Simulation summary

compound, space group, functional, magnetic moment per atom [μB/atom]
Sb2Se5Sn2, P-3m1, hybrid DFT (HSE06), 0.00